1. UAsTe (space group P4/nmm), (100) surface, 6.1 Å film: SCAN+rVV10 (remark: doubtful: it includes the strain energy of another functional's geometry) γ_surf 0.9 J/m^2
2. Ag5BiSe4 (space group C2/m): r²SCAN shifted to the HSE06 gap n(0) 3.76, high-frequency dielectric constant 14.2, RI at 589 nm 4.32, long-wavelength birefringence 0.125, birefringence at 589 nm 0.599, absorption threshold for vertical transitions at α = 1 μm⁻¹ 1.20 eV
3. monoclinic CuAl(001) on cubic SrF2(111): r²SCAN+rVV10 (remark: this method failed a lab check: work of separation) work of interfacial separation 0.59 J/m^2
4. a-Al0.74Hf0.26Ox: r²SCAN+rVV10 (remark: a learned potential made the glass) mass per unit volume 5.21 g/cc
5. O'3-sodium nickel oxide (space group C2/m), temperature: 300: HSE four-phonon scattering fraction for heat-carrying phonons at 300 K (BTE, HSE06) 9.6 %, phonon mean free path at which the normalized cumulative κL reaches 0.5 (BTE with HSE06, T = 300 K) 18.1 nm
6. TiCo4Ir (space group F-43m): r²SCAN 11 component of the elastic stiffness tensor in Voigt notation 347 GPa, 12 component of the elastic stiffness tensor in Voigt notation 168 GPa, 44 component of the elastic stiffness tensor in Voigt notation 101 GPa
7. delafossite silver aluminum oxide (space group No. 166), Sm on the Ag site, in equilibrium with the host's decomposition products: r²SCAN with HSE06 band edges (remark: further charges may be stable) defect formation energy at the valence band maximum (q = +2) 2.69 eV, defect formation energy at the valence band maximum (q = +1) 4.77 eV, defect formation energy at the valence band maximum (q = 0) 7.30 eV
8. rock-salt AmSe: r²SCAN+rVV10 Am spin moment magnitude (with SOC) 6.26 Bohr magnetons, total spin moment M_spin with spin–orbit coupling (SOC) 6.78 μB per formula unit
9. NiPd8Ga2 (space group C2/m): r²SCAN+SOC spin part of the magnetisation 0.09 T
10. FeNi (space group Pmma): r²SCAN iron 3d density of states at the Fermi energy per eV per iron atom 0.48, nickel 3d density of states at the Fermi energy per eV per nickel atom 0.32
11. KLiS (space group P4/nmm), for T = 600 K: r²SCAN κL along a in a single 100 nm grain 1.6 W m⁻¹ K⁻¹, single-grain lattice thermal conductivity κl (b axis, 100 nm grain) 1.6 W m⁻¹ K⁻¹, lattice thermal conductivity along the c axis within a single 100 nm grain 0.92 W m⁻¹ K⁻¹
12. Zn3BiI3 (space group Pm): PBEsol+U directionally averaged hole effective mass (harmonic mean) 0.094 mₑ